Computed values

tetragonal NbPd₆Ga in P4/mmm, no. 123 by DFT (r2SCAN) → absolute value of the nuclear quadrupole coupling constant of gallium 1.14 MHz, highest zero-field quadrupole resonance frequency of the Ga nuclei 0.571 MHz
CaLa2RuC4 in C2/m by DFT (r2SCAN) → absolute value of the nuclear quadrupole coupling constant of lanthanum 61.3 MHz, highest zero-field quadrupole resonance frequency of the La nuclei 13.1 MHz, EFG Vzz (Ru) -23.6 ×10²¹ V/m², η of the EFG at Ru 0.16, absolute value of the nuclear quadrupole coupling constant of ruthenium 262 MHz, highest zero-field quadrupole resonance frequency of the Ru nuclei 78.3 MHz
GaCrTe3 in P21/m by r2SCAN+rVV10 → absolute value of the nuclear quadrupole coupling constant of chromium 9.97 MHz, highest zero-field quadrupole resonance frequency of the Cr nuclei 5.11 MHz
YRhGe in Pnma by DFT (r2SCAN) → absolute value of the nuclear quadrupole coupling constant of germanium 17.4 MHz, highest zero-field quadrupole resonance frequency of the Ge nuclei 2.84 MHz
orthorhombic AcSnH in Cmcm, no. 63 by DFT (r2SCAN) → absolute value of the nuclear quadrupole coupling constant of hydrogen 0.0083 MHz, highest zero-field quadrupole resonance frequency of the H nuclei 0.0071 MHz
tetragonal Hf₂TiPtN in P4/mmm, no. 123 by DFT (r2SCAN) → absolute value of the nuclear quadrupole coupling constant of titanium 56.1 MHz, highest zero-field quadrupole resonance frequency of the Ti nuclei 12.0 MHz, EFG Vzz (N) -0.28 ×10²¹ V/m², η of the EFG at N 0.00, absolute value of the nuclear quadrupole coupling constant of nitrogen 0.138 MHz, highest zero-field quadrupole resonance frequency of the N nuclei 0.104 MHz
rhombohedral BaCa₂Ag₂In₂ in R-3m, no. 166 by DFT (r2SCAN) → absolute value of the nuclear quadrupole coupling constant of indium 19.1 MHz, highest zero-field quadrupole resonance frequency of the In nuclei 3.18 MHz
tetragonal Na₂HI in P4/nmm, no. 129 by DFT (r2SCAN) → absolute value of the nuclear quadrupole coupling constant of iodine 33.6 MHz, highest zero-field quadrupole resonance frequency of the I nuclei 10.1 MHz
tetragonal CaMgIrGe₂ in I-4m2, no. 119 by DFT (r2SCAN) → absolute value of the nuclear quadrupole coupling constant of magnesium 3.26 MHz, highest zero-field quadrupole resonance frequency of the Mg nuclei 0.979 MHz, EFG Vzz (Ge) 4.93 ×10²¹ V/m², η of the EFG at Ge 0.83, absolute value of the nuclear quadrupole coupling constant of germanium 23.4 MHz, highest zero-field quadrupole resonance frequency of the Ge nuclei 3.67 MHz
In3Ta3O6(BO3)2 in P-62m by DFT (r2SCAN) → absolute value of the nuclear quadrupole coupling constant of tantalum 832 MHz, highest zero-field quadrupole resonance frequency of the Ta nuclei 178 MHz, EFG Vzz (B) 2.42 ×10²¹ V/m², η of the EFG at B 0.00, absolute value of the nuclear quadrupole coupling constant of boron 2.37 MHz, highest zero-field quadrupole resonance frequency of the B nuclei 1.19 MHz
EuRuRhGe2 in I-4m2 by DFT (r2SCAN) → absolute value of the nuclear quadrupole coupling constant of ruthenium 13.1 MHz, highest zero-field quadrupole resonance frequency of the Ru nuclei 3.94 MHz, EFG Vzz (Rh) 2.95 ×10²¹ V/m², η of the EFG at Rh 0.00, EFG Vzz (Ge) 7.30 ×10²¹ V/m², η of the EFG at Ge 0.56
tetragonal Sr₂Pd₃ZnSb₄ in P-4m2, no. 115 by DFT (r2SCAN) → absolute value of the nuclear quadrupole coupling constant of zinc 3.50 MHz, highest zero-field quadrupole resonance frequency of the Zn nuclei 1.05 MHz